DFT results

crystal  space group  theory  total spin moment per formula unit [μB]
CoFe  R-3m, rhombohedral  PBEsol  4.01